AlGaN2(0001) with a Pt2Sn3 overlayer was studied in r2SCAN, where its energy per unit interface area equals 1.46 J/m².
Within r2SCAN, HfC on InAs(110) is found to have an energy per unit interface area of 0.58 J/m².
β-Ga2O3(-201) with an Au overlayer was studied in r2SCAN, where its energy per unit interface area equals 1.59 J/m².
Within r2SCAN, NbAl3 on β-Ga2O3(001) is found to have an energy per unit interface area of -1.97 J/m².
Within r2SCAN, GaN(0001) with an AuIn2 overlayer is found to have an energy per unit interface area of 1.57 J/m².
Within r2SCAN, Si(110) with a ScSe overlayer is found to have an energy per unit interface area of 0.59 J/m².
Within r2SCAN, c-BN(001) with a Ti5Sn3 overlayer is found to have an energy per unit interface area of 2.60 J/m².
Within r2SCAN, TaSi2 on Si(110), with segregated Cl is found to have an energy per unit interface area of 1.50 J/m².
Within r2SCAN, β-Ga2O3(-201) with a RhGa overlayer is found to have an energy per unit interface area of 1.60 J/m².
Within r2SCAN, AlGaN2(000-1) with an IrGa overlayer is found to have an energy per unit interface area of 1.95 J/m².
InAlAs2(001) with a Mg2La overlayer was studied in r2SCAN, where its energy per unit interface area equals -1.21 J/m².
Within r2SCAN, GaP(110) with a VPd2 overlayer is found to have an energy per unit interface area of 0.37 J/m².